Simulation summary

- Rb₆Si₁₀O₂₃ (Amm2): DFT-r2SCAN largest shear thickness coupling k2 0.4 %, largest clamped film e31f 0.11 C/m², largest harvesting figure 0.2 GPa
- Zn₂GeTe₄ (I4̄2m): r2SCAN+rVV10 and r2SCAN largest shear thickness coupling k2 0.1 %, largest clamped film e31f 0.05 C/m², largest harvesting figure 0.03 GPa
- MgNbRuIn (F-43m): DFT-r2SCAN largest shear thickness coupling k2 23.1 %, largest clamped film e31f 3.41 C/m², largest harvesting figure 22.1 GPa
- MgTiRhGa (F4̄3m): DFT-r2SCAN largest shear thickness coupling k2 1.2 %, largest clamped film e31f 0.64 C/m², largest harvesting figure 1.2 GPa
- MgNiGa₄O₈ (R3m): r2SCAN+U and HSE06 largest shear thickness coupling k2 0.9 %, largest clamped film e31f 0.32 C/m², largest harvesting figure 1.1 GPa
- Ni₃Cr₂O₈ (C222₁): PBEsol+U largest shear thickness coupling k2 0.9 %, largest clamped film e31f 0.46 C/m², largest harvesting figure 1.6 GPa
- CuAuAl₂O₄ (P6̄m2): DFT-r2SCAN largest shear thickness coupling k2 0.0 %, largest clamped film e31f 0.07 C/m², largest harvesting figure 0.05 GPa
- Ba3MgTaNbO9 (P3m1): DFT-r2SCAN largest shear thickness coupling k2 0.7 %, largest clamped film e31f 0.40 C/m², largest harvesting figure 0.52 GPa
- GaAlCrF₆ (C2): r2SCAN+U and HSE06 largest shear thickness coupling k2 6.4 %, largest clamped film e31f 0.52 C/m², largest harvesting figure 2.6 GPa
- Y₂MgSnO₆ (R3): DFT-r2SCAN largest shear thickness coupling k2 5.2 %, largest clamped film e31f 0.54 C/m², largest harvesting figure 2.4 GPa
- half-Heusler titanium nickel stannide: DFT-r2SCAN largest shear thickness coupling k2 3.0 %, largest clamped film e31f 0.88 C/m², largest harvesting figure 3.0 GPa
- defect chalcopyrite zinc gallium sulfide: DFT-r2SCAN largest shear thickness coupling k2 0.5 %, largest clamped film e31f 0.15 C/m², largest harvesting figure 0.3 GPa